According to r2SCAN+rVV10, LiAlGeSe4 (I-4) has a unit-cell volume of 348.3 Å³ and a number of atoms in the cell of 14.
At the r2SCAN+U level, MgTiB$_{2}$O$_{6}$ (R$\bar{3}$) shows a unit-cell volume (hexagonal axes) of 273.6 Å³ and a number of formula units Z of 3.
At the r2SCAN level, Ti9C6Bi2 (C2/m) shows a unit-cell volume of 475.3 Å³, a number of atoms in the cell of 34 and a volume per atom of 13.98 Å³.
According to SCAN, TlMgLi$_{2}$ (Fm$\bar{3}$m) has a unit-cell volume (16 atoms) of 287.4 Å³.
At the r2SCAN level, GaAuO$_{2}$ (P6$_{3}$/mmc) shows a unit-cell volume (Z = 2) of 96.64 Å³.
At the r2SCAN level, Rh$_{2}$Ru$_{4}$Ta$_{3}$B$_{6}$ (P1) shows a unit-cell volume (15 atoms) of 168.6 Å³.
According to LDA, Al$_{2}$Zn$_{2}$MgSi$_{3}$N$_{8}$ (Pm) has a unit-cell volume (16 atoms) of 163.1 Å³.
At the rVV10 level, C4H12Ge (Pnma) shows a unit-cell volume (Z = 4) of 626.6 Å³.
According to mBEEF, GaZn$_{3}$ScO$_{6}$ (R3m) has a unit-cell volume (hexagonal axes) of 387.5 Å³, a number of formula units Z of 3 and a volume per atom of 11.74 Å³.
At the PBE+D3(BJ) level, GaTe (R3m) shows a unit-cell volume (hexagonal axes, Z = 6) of 357.8 Å³.
At the r2SCAN+rVV10 level, GeTa$_{2}$Te$_{6}$ (C2/c) shows a unit-cell volume (36 atoms) of 1170 Å³.
At the r2SCAN level, TiZnSn6 (Aea2) shows a unit-cell volume of 792.6 Å³ and a number of formula units Z of 4.
According to r2SCAN+D3(BJ), Xe (Fm$\bar{3}$m) has a unit-cell volume (4 atoms) of 244.8 Å³.
At the rVV10 level, CdEr$_{2}$S$_{4}$ spinel shows a unit-cell volume of 1421 Å³, a number of formula units Z of 8 and a volume per atom of 25.37 Å³.
At the PBE level, LaBC$_{3}$ (Pbam) shows a unit-cell volume (Z = 4) of 226.8 Å³.
According to r2SCAN, In$_{4}$Cu$_{2}$Ag$_{2}$Pd$_{3}$Ni$_{5}$ (Cm) has a unit-cell volume of 466.6 Å³, a number of formula units Z of 2 and a volume per atom of 14.58 Å³.
According to HISS, HgMn3S2Te2 (Cm) has a unit-cell volume of 884.2 Å³ and a number of formula units Z of 4.
At the r2SCAN+rVV10 level, CoRaO$_{6}$At (P312) shows a unit-cell volume of 139.5 Å³ and a number of formula units Z of 1.
According to r2SCAN, Au$_{5}$Mg$_{6}$As (Immm) has a unit-cell volume (Z = 2) of 426.5 Å³.
At the r2SCAN level, ErHo$_{2}$Rb$_{3}$O$_{6}$ (C2/m) shows a unit-cell volume (24 atoms) of 401.5 Å³ and a volume per atom of 16.73 Å³.
According to r2SCAN+U, CuCo$_{2}$As$_{2}$O$_{8}$ (P$\bar{1}$) has a unit-cell volume of 156.5 Å³ and a number of atoms in the cell of 13.
According to Stillinger-Weber (force field), Hg$_{2}$SSe (Cm) has a unit-cell volume (8 atoms) of 212.5 Å³.
According to GFN1-xTB (tight binding), SnSi11 (Cm) has a unit-cell volume (Z = 2) of 544.0 Å³ and a volume per atom of 22.67 Å³.
According to r2SCAN, cubic diamond (C) has a unit-cell volume of 45.19 Å³ and a number of atoms in the cell of 8.
At the PBEsol level, L13 CuPt$_{3}$ shows a unit-cell volume (8 atoms) of 113.7 Å³ and a volume per atom of 14.21 Å³.
At the r2SCAN level, Sr13Mg2 (P-1) shows a unit-cell volume (15 atoms) of 775.9 Å³.
At the r2SCAN level, double perovskite AgRb$_{2}$SbCl$_{6}$ shows a unit-cell volume of 1195 Å³ and a number of formula units Z of 4.
At the LDA level, BAlAsBi (P3m1) shows a unit-cell volume of 78.85 Å³ and a number of formula units Z of 1.
At the r2SCAN level, Sc$_{2}$SeS (R$\bar{3}$m) shows a unit-cell volume (hexagonal axes, 12 atoms) of 228.2 Å³.
At the HSE06 level, Al$_{2}$AgCuTa$_{2}$ (C2/m) shows a unit-cell volume of 184.6 Å³ and a number of atoms in the cell of 12.
At the r2SCAN level, AuCuO$_{2}$ (P6$_{3}$/mmc) shows a unit-cell volume of 93.68 Å³ and a number of formula units Z of 2.
According to r2SCAN, AuAgFr$_{2}$S$_{2}$ (C2/m) (remark: doubtful: two programs disagree under PBEsol) has a unit-cell volume (Z = 2) of 427.7 Å³.